When SrZrSe3 (space group Pnma) is calculated with r2SCAN with spin–orbit coupling (remark: The undoped crystal's own electrons and holes change the coefficient by 10 μV/K or more up to 10¹⁸ per cm³ at 600 K and up to 10¹⁹ at 900 K, and the second set's often at heavier doping and lower temperature too. Those values hang on the gap, and on giving electrons and holes the same relaxation time. r2SCAN usually makes a gap too narrow. HSE06 gives these bands a gap of 0.69 eV), the intrinsic charge-carrier density (ni, 300 K) is 8.6e+15 cm^-3, the intrinsic charge-carrier density (ni, 600 K) is 9.7e+17 cm^-3 and the intrinsic charge-carrier density (ni, 900 K) is 6.6e+18 cm^-3.

We ran r2SCAN on LaAmO4 (space group R-3m, #166) and found that its absorptive part of the interband relative permittivity at 3 eV is 2.6 and its absorptive part of the interband relative permittivity at 5 eV is 3.3.

When the 99Ru Mössbauer effect in Zr4RuZn3 (space group P4/mmm, #123) is calculated with r2SCAN, the Ru isomer shift relative to Ru metal is 0.02 mm/s, the ruthenium nuclear quadrupole coupling e²Qq is -0.21 mm/s, the ruthenium electric field gradient (Vzz) is -2.71 ×10²¹ V/m² and the EFG asymmetry (Ru) is 0.00.

When the (001) surface plane of TaW (space group Imma, #74) (terminated by W over Ta) is calculated with r2SCAN, the surface energy γ is 3.1 J/m^2.

When trigonal SiTe2(01-11) grown on cubic GeTe(100) is calculated with r2SCAN+rVV10, the d_min (film–substrate) is 2.66 Å and the interface dipole potential is 0.02 eV.

We ran r2SCAN+rVV10 on Sr6Bi3O (space group Cmc2_1, #36) and found that its net spin moment is 0.0 μB/atom.

We ran optB86b-vdW on delta-tungsten mononitride (+0.75% shear strain between [0001] and [1-100]) and found that its average DOS within approximately ±0.2 eV of the Fermi level is 0.511 states/eV per atom, its Fermi velocity averaged over the Fermi surface is 7.109 10⁵ m/s, its ΔE vs. the undeformed cell is 0.214 meV/atom and its τ is 0.926 GPa.

When AuPO4 (space group C2/c) (at 600 K) is calculated with r2SCAN, the frequency at 50% cumulative lattice thermal conductivity for 100 nm grains is 62 cm-1 and the frequency at 90% cumulative lattice thermal conductivity for 100 nm grains is 186 cm-1.

When Cs6AgCl5 (space group C2/m, #12) is calculated with r2SCAN+rVV10, the mean Bader atomic volume of cesium is 40.7 Å³, the mean Bader atomic volume of silver is 51.8 Å³ and the mean Bader atomic volume of chlorine is 40.3 Å³.

When Cd substituting for vanadium (Cd(V)) in scheelite-type yttrium orthovanadate (1 in 4) is calculated with MVS, the M_tot per cell is 3.002 μB and the largest local magnetic moment (spin contribution) is 0.636 μB.

We ran r2SCAN on stannic oxide (space group C2/m, #12) and found that its mean Sn-site bond distance (CN = 6) is 2.072 Å.

We ran r2SCAN+rVV10 on Ba5SrTe6 (space group C2/m) and found that its strontium electric field gradient (Vzz) is -0.071 ×10²¹ V/m², its EFG asymmetry (Sr) is 0.26, its magnitude of the Sr quadrupole coupling constant is 0.520 MHz and its highest zero-field quadrupole resonance frequency of the Sr nuclei is 0.086 MHz.

When GdScBr6 (space group C2) (at 300 K) is calculated with r2SCAN+rVV10, the upper cut-off frequency enclosing 50% of the integrated spectral thermal conductivity κ(ω) is 22 cm-1 and the upper cut-off frequency enclosing 90% of the integrated spectral thermal conductivity κ(ω) is 72 cm-1.

When a missing Hf atom (V(Hf)) in hafnium(IV) nitride (space group C2/m, #12) (site 2a at 0 0 0) is calculated with r2SCAN with HSE06 band edges, the E_ZPL (electron capture, initial charge +2) is 1.72 eV and the classical electron capture barrier ΔEb (initial charge +2) is 0.00 eV.

We ran r2SCAN on Sr7Hf(BO3)6 (space group R-3, #148) and found that its G is 39.1 GPa, its modulus of elasticity in tension is 89.9 GPa, its transverse contraction ratio is 0.15, its mass density is 4.48 g cm⁻³, its inverse volume compressibility is 42.4 GPa and its elastic anisotropy (universal index) is 0.23.

As measured, CdPdF6 (R-3) has a density of 5.07 g/cm³ (LiSbF6 type, direct density measurement). We ran r2SCAN on CdPdF6 (space group R-3, #148) and found that its E_hull is 0.0 meV/atom, its cohesive energy is 3.17 eV per atom and its mass density is 5.12 g cm⁻³.

We ran r2SCAN+rVV10 on Rb2MnU2S6 (space group C2/m, #12) and found that its current spin polarization is 100 %.

We ran PBEsol on HfAl (space group Cmcm, #63) (on the lattice of HfNi) and found that its mean nearest-neighbour (NN) spacing is 2.539 Å and its mean Al-site bond distance (CN = 9) is 2.647 Å.

When AgNbS3 (space group Cmcm, #63) is calculated with r2SCAN, the G is 36.2 GPa, the modulus of elasticity in tension is 95.5 GPa, the transverse contraction ratio is 0.32, the mass density is 5.28 g cm⁻³, the inverse volume compressibility is 83.7 GPa and the elastic anisotropy (universal index) is 4.1.

We ran r2SCAN's bands fitted to HSE06's (with spin-orbit coupling) on CdZn2Se3 (space group Cc, #9) and found that its electronic band gap used (HSE06 hybrid functional, spin-orbit effects included) is 1.94 eV.

We ran r2SCAN+rVV10 on Tl5AsBr8 (space group F-43m, #216) and found that its electron density-of-states effective mass is 6.6 m_0, its Nc at room temperature is 4.3e+20 cm^-3, its energy separation to the next conduction band is 0.03 eV, its hole effective mass is 1.3 m_0, its mdh* is 1.2 m_0 and its effective density of states for holes at room temperature is 3.3e+19 cm^-3.

We ran HSE06 on Cs3Sr2CeO6 (space group C2/m, #12) and found that its calculated energy gap is 0.4 eV.

As measured, unstrained BP (zincblende, F-43m) has an electron mass of 0.67 m_e (300 K). When BP (space group P63/mmc) (+0.75% biaxial strain in the (0001) plane) is calculated with rev-vdW-DF2, the electron effective mass m* is 0.53 m_0.

Measurements on AlF3 (R-3c) find a static permittivity of 6. When θ-aluminum trifluoride is calculated with r2SCAN, the εs is 5.